We ran DFT (r2SCAN) on MnPd$_{12}$Au$_{5}$ in #12 and found that its states at Fermi level with spin-orbit coupling is 0.94 per eV per atom. We ran DFT (r2SCAN) on NiPt$_{3}$Ge$_{4}$ in #6 and found that its states at Fermi level with spin-orbit coupling is 0.30 per eV per atom.